First-principles data

r2SCAN+rVV10 predicts that Mg2LuNbO6 (R3) has a volume of the unit cell (hexagonal axes, Z = 3) of 339.7 Å³.
r2SCAN predicts that Ni2ZnGe3 (No. 166) has a volume of the unit cell (hexagonal axes, Z = 6) of 532.8 Å³ and a volume per atom of 14.80 Å³.
PBEsol gives Ge3Si4C3 (No. 8) a volume of the unit cell (20 atoms) of 282.3 Å³.
PBE predicts that Na2CoRuO4 (No. 12) has a volume of the unit cell of 173.3 Å³ and a number of formula units Z of 2.